DFT results

HP-bismuth(III) oxide
functional: r²SCAN
E_hull: 35 meV/atom
energy of cohesion: 3.87 eV/atom
crystallographic density Dx: 9.64 g/cm³
E_form (SOC): -1.076 eV/atom
observed: Bi2O3 (P21/c): formation enthalpy = -138 kcal/mol (298 K); Bi2O3 (monoclinic, P21/c): cohesive energy = 3.573 eV per atom (0 K); Bi2O3 (α (bismite), P21/c): density = 9.371 g/cm³ (298 K, X-ray density)

Ba2HfSeS3 (Immm)
functional: r2SCAN+rVV10
E_hull: 79 meV/atom
energy of cohesion: 5.46 eV/atom
crystallographic density Dx: 5.25 g/cm³
E_form (SOC): -2.160 eV/atom

ordered Rb1.5K0.5O (C2/m)
functional: r2SCAN+rVV10
E_hull: 7 meV/atom
energy of cohesion: 2.66 eV/atom
crystallographic density Dx: 3.77 g/cm³

KCdCl3 (Pnma)
functional: r2SCAN+rVV10
E_hull: 0.0 meV/atom
energy of cohesion: 3.06 eV/atom
crystallographic density Dx: 3.42 g/cm³
observed: density = 3.33 g/cm³ (E24)

Fr4AtBr3 (Cmmm)
functional: r2SCAN+rVV10
E_hull: 67 meV/atom
crystallographic density Dx: 5.23 g/cm³
E_form (SOC): -1.792 eV/atom

Fr2GeSe4 (C2/m)
functional: r2SCAN+rVV10
E_hull: 0.0 meV/atom
crystallographic density Dx: 5.35 g/cm³
E_form (SOC): -0.904 eV/atom

Rb8O3Cl2 (C2/m)
functional: r2SCAN+rVV10
E_hull: 44 meV/atom
energy of cohesion: 2.81 eV/atom
crystallographic density Dx: 3.06 g/cm³

CsSr2OsO5 (Immm)
functional: r²SCAN
E_hull: 0.0 meV/atom
energy of cohesion: 5.15 eV/atom
crystallographic density Dx: 6.72 g/cm³
E_form (SOC): -2.193 eV/atom

AcSbO4 (P2_1/c)
functional: r²SCAN
E_hull: 0.0 meV/atom
energy of cohesion: 5.50 eV/atom
crystallographic density Dx: 7.33 g/cm³
E_form (SOC): -2.587 eV/atom

AgCoS2 (R-3m)
functional: r²SCAN
E_hull: 0.0 meV/atom
energy of cohesion: 3.78 eV/atom
crystallographic density Dx: 5.59 g/cm³

Ba5AuP2O (Cmc2_1)
functional: r2SCAN+rVV10
E_hull: 65 meV/atom
energy of cohesion: 4.21 eV/atom
crystallographic density Dx: 5.79 g/cm³
E_form (SOC): -1.440 eV/atom

LaAuOTe (Cmme)
functional: r²SCAN
E_hull: 51 meV/atom
energy of cohesion: 5.16 eV/atom
crystallographic density Dx: 8.58 g/cm³
E_form (SOC): -2.028 eV/atom

Cs2MnO4 (caesium manganate) (Pnma)
functional: r2SCAN+U
E_hull: 0.0 meV/atom
crystallographic density Dx: 4.32 g/cm³

C15H13ClN2O2 (P-1)
functional: r2SCAN+rVV10
E_hull: 284 meV/atom
energy of cohesion: 5.03 eV/atom
crystallographic density Dx: 1.50 g/cm³

Ac2NSeBr (C2/m)
functional: r2SCAN+rVV10
E_hull: 48 meV/atom
energy of cohesion: 5.42 eV/atom
crystallographic density Dx: 7.04 g/cm³
E_form (SOC): -2.081 eV/atom

Tl2AuF8 (C2/m)
functional: r²SCAN
E_hull: 59 meV/atom
energy of cohesion: 3.02 eV/atom
crystallographic density Dx: 8.03 g/cm³
E_form (SOC): -1.664 eV/atom

La3CBr5 (P-1)
functional: r2SCAN+rVV10
E_hull: 13 meV/atom
energy of cohesion: 4.98 eV/atom
crystallographic density Dx: 4.81 g/cm³

CaLa2FeO6 (P-1)
functional: r2SCAN+U
E_hull: 93 meV/atom
crystallographic density Dx: 6.05 g/cm³

TaTe2 (tantalum ditelluride) (R3m)
functional: r2SCAN+rVV10
E_hull: 21 meV/atom
energy of cohesion: 4.86 eV/atom
crystallographic density Dx: 8.75 g/cm³
E_form (SOC): -0.400 eV/atom
observed: TaTe2 (C2/m): density = 9.4 g/cm³

BiIn2Se4 (I4/m)
functional: r2SCAN+rVV10
E_hull: 82 meV/atom
energy of cohesion: 3.18 eV/atom
crystallographic density Dx: 6.03 g/cm³
E_form (SOC): -0.494 eV/atom

YWN3 (C2/c)
functional: r²SCAN
E_hull: 14 meV/atom
energy of cohesion: 6.50 eV/atom
crystallographic density Dx: 6.90 g/cm³
E_form (SOC): -1.198 eV/atom

YHBr2 (R3m)
functional: r2SCAN+rVV10
E_hull: 0.0 meV/atom
energy of cohesion: 4.17 eV/atom
crystallographic density Dx: 4.69 g/cm³

ordered Cs0.5Rb0.5BF4 (R-3m)
functional: r²SCAN
E_hull: 4 meV/atom
energy of cohesion: 4.99 eV/atom
crystallographic density Dx: 3.25 g/cm³

CsSr2PaS5 (Immm)
functional: r2SCAN+rVV10
E_hull: 59 meV/atom
energy of cohesion: 5.06 eV/atom
crystallographic density Dx: 4.23 g/cm³
E_form (SOC): -2.081 eV/atom

monoclinic K3Co(CN)6
functional: r²SCAN
E_hull: 49 meV/atom
energy of cohesion: 5.34 eV/atom
crystallographic density Dx: 1.92 g/cm³
observed: density = 1.906 g/cm³ (monoclinic)

RbFeSeS (Immm)
functional: r2SCAN+rVV10
E_hull: 20 meV/atom
energy of cohesion: 3.86 eV/atom
crystallographic density Dx: 3.79 g/cm³

Ca2Ag2IrO6 (C2/m)
functional: r²SCAN
E_hull: 70 meV/atom
energy of cohesion: 4.60 eV/atom
crystallographic density Dx: 5.45 g/cm³
E_form (SOC): -1.509 eV/atom

Rb2NpPu2S6 (C2/m)
functional: r2SCAN+rVV10
E_hull: 6 meV/atom
energy of cohesion: 4.88 eV/atom
crystallographic density Dx: 5.41 g/cm³

NaTl2PS4 (I-42m)
functional: r2SCAN+rVV10
E_hull: 30 meV/atom
energy of cohesion: 3.38 eV/atom
crystallographic density Dx: 4.96 g/cm³
E_form (SOC): -0.627 eV/atom

PaCl4 (protactinium tetrachloride) (I4_1/a)
functional: r2SCAN+rVV10
E_hull: 0.0 meV/atom
energy of cohesion: 4.72 eV/atom
crystallographic density Dx: 4.84 g/cm³
E_form (SOC): -2.294 eV/atom
observed: PaCl4 (I41/amd): formation enthalpy = -1044 kJ/mol (298 K); PaCl4 (tetragonal, I41/amd): density = 4.72 g/cm³

Na8Ga2O7 (P2_1/c)
functional: r²SCAN
E_hull: 0.0 meV/atom
energy of cohesion: 3.77 eV/atom
crystallographic density Dx: 3.24 g/cm³

C15H13ClN2O (P21)
functional: r2SCAN+rVV10
E_hull: 229 meV/atom
energy of cohesion: 5.08 eV/atom
crystallographic density Dx: 1.42 g/cm³